DFT results

DFT (LDA) predicts that B2 TiRu has an electronic DOS in a window of about ±0.2 eV centered on the Fermi energy of 0.270 states/eV per atom, an average Fermi velocity of 6.885 10⁵ m/s, an unscreened plasma energy averaged over polarisation directions of 5.036 eV and a product of resistivity and electron mean free path, averaged over directions of 14.13 10⁻¹⁶ Ω m².
PET-OMAD-S (machine-learned potential) predicts that A15 V3Au [Pm-3n] has an E_f of -0.09 eV per atom.
DFT (r2SCAN) gives monoclinic magnesium niobium nitride (MgNb2N4) [Cc] a net magnetic moment μ of 0.00 μB per atom.
r²SCAN+rVV10 predicts that monoclinic Y2BiO3Br3 [C2/m] has a net magnetic moment μ of 0.00 μB per atom.
DFT (r2SCAN) predicts that cubic TiWMoNi intermetallic [F-43m] has a K0 of 227 GPa.
r²SCAN+rVV10 predicts that LuZrSb [P4/nmm] has a calculated bandgap energy of 0.00 eV.
hybrid DFT (HSE06) predicts that Al(SO4)F [C2/c] has a calculated bandgap energy of 8.40 eV.
DFT (r2SCAN) predicts that hexagonal LiMoRh6 intermetallic [P-6m2] has an absorption length at 30.4 nm (TDDFT) of 11.2 nm, an absorption length at 58.4 nm (TDDFT) of 4.6 nm, a reflectance at a wavelength of 30.4 nm from time-dependent density functional theory of 1.72 % and a reflectance at a wavelength of 58.4 nm from time-dependent density functional theory of 22.6 %.